DFT results

| Compound | Space group | Method | Result |
|---|---|---|---|
| Pt2AlSi | P4mm | r²SCAN | minimum platinum–aluminum bond distance d_min 2.45 Å; minimum platinum–silicon bond distance d_min 2.51 Å |
| rhombohedral Al1 F6 La1 | #166 | r²SCAN | minimum aluminum–fluorine bond distance d_min 1.80 Å; minimum lanthanum–fluorine bond distance d_min 2.58 Å |
| CaHf2F11 | Ibam | r²SCAN | minimum hafnium–fluorine bond distance d_min 2.01 Å; minimum calcium–fluorine bond distance d_min 2.34 Å |
| MoCoAs2 | P63/mmc | r²SCAN | minimum cobalt–arsenic bond distance d_min 2.36 Å; minimum molybdenum–arsenic bond distance d_min 2.56 Å |